DFT results

Calculations on NaNi2IO6 [R3] with r2SCAN+U yield a valence-band effective DOS at 300 K of 9.9e+20 per cm³, a VB1–VB2 splitting in the spin channel of the VBM of 0.00 eV and a splitting between the highest spin-up and highest spin-down valence states of 0.16 eV. Calculations on CH3EuO7S [P43] with r2SCAN+rVV10 yield a valence-band effective DOS at 300 K of 1.7e+21 per cm³, a VB1–VB2 splitting in the spin channel of the VBM of 0.00 eV and a splitting between the highest spin-up and highest spin-down valence states of 0.15 eV. Calculations on TmNiO3 [P21/c] with r2SCAN+U yield a valence-band effective DOS at 300 K of 2.4e+19 per cm³, a VB1–VB2 splitting in the spin channel of the VBM of 0.00 eV and a splitting between the highest spin-up and highest spin-down valence states of 0.76 eV. Calculations on YScCr2O8 [F222] with r2SCAN+U yield a valence-band effective DOS at 300 K of 2e+20 per cm³, a VB1–VB2 splitting in the spin channel of the VBM of 0.02 eV and a splitting between the highest spin-up and highest spin-down valence states of 2.07 eV. With r²SCAN, we obtain for Sr2Cu2US5 [C2/m, no. 12] a valence-band effective DOS at 300 K of 3.5e+20 per cm³, a VB1–VB2 splitting in the spin channel of the VBM of 0.04 eV and a splitting between the highest spin-up and highest spin-down valence states of 0.33 eV. With r2SCAN+rVV10, we obtain for TlIn2PaCl8 [P2/m, no. 10] a valence-band effective DOS at 300 K of 5e+20 per cm³ and a splitting of the top two valence bands of 0.18 eV. Calculations on V3O5F [Pm, no. 6] with r2SCAN+U yield a valence-band effective DOS at 300 K of 1.7e+20 per cm³, a VB1–VB2 splitting in the spin channel of the VBM of 0.10 eV and a splitting between the highest spin-up and highest spin-down valence states of 1.73 eV. With r2SCAN+U+rVV10, we obtain for RbCrGe2Cl8 [P-3, no. 147] a valence-band effective DOS at 300 K of 1.8e+20 per cm³, a VB1–VB2 splitting in the spin channel of the VBM of 0.17 eV and a splitting between the highest spin-up and highest spin-down valence states of 0.14 eV. With r2SCAN+rVV10, we obtain for RbNp2Br7 [Cmmm, no. 65] a valence-band effective DOS at 300 K of 1.4e+20 per cm³, a VB1–VB2 splitting in the spin channel of the VBM of 0.01 eV and a splitting between the highest spin-up and highest spin-down valence states of 1.55 eV. With r²SCAN, we obtain for BaNd2CuO5 [P4/mbm, no. 127] a valence-band effective DOS at 300 K of 5.3e+20 per cm³, a VB1–VB2 splitting in the spin channel of the VBM of 0.00 eV and a splitting between the highest spin-up and highest spin-down valence states of 0.88 eV. With r2SCAN+U, we obtain for VPO4·H2O [C2/c, no. 15] a valence-band effective DOS at 300 K of 1.1e+21 per cm³, a VB1–VB2 splitting in the spin channel of the VBM of 0.00 eV and a splitting between the highest spin-up and highest spin-down valence states of 1.47 eV. With r2SCAN+U, we obtain for CaLaMnRuO6 [Pc] a valence-band effective DOS at 300 K of 5.5e+19 per cm³, a VB1–VB2 splitting in the spin channel of the VBM of 0.00 eV and a splitting between the highest spin-up and highest spin-down valence states of 0.87 eV. Calculations on Pb3V4O3F19 [Cc] with r2SCAN+U yield a valence-band effective DOS at 300 K of 8.1e+20 per cm³, a VB1–VB2 splitting in the spin channel of the VBM of 0.00 eV and a splitting between the highest spin-up and highest spin-down valence states of 1.77 eV. With r2SCAN+U, we obtain for Rb3MnO4 [C2] a valence-band effective DOS at 300 K of 6.4e+20 per cm³, a VB1–VB2 splitting in the spin channel of the VBM of 0.03 eV and a splitting between the highest spin-up and highest spin-down valence states of 1.17 eV. Calculations on Na8CmSi6O18 [R-3m, no. 166] with r²SCAN yield a valence-band effective DOS at 300 K of 4e+20 per cm³, a VB1–VB2 splitting in the spin channel of the VBM of 0.00 eV and a splitting between the highest spin-up and highest spin-down valence states of 0.52 eV. Calculations on V4MoSe10 [R3m, no. 160] with r2SCAN+rVV10 yield a valence-band effective DOS at 300 K of 3.5e+19 per cm³, a VB1–VB2 splitting in the spin channel of the VBM of 0.21 eV and a splitting between the highest spin-up and highest spin-down valence states of 0.01 eV.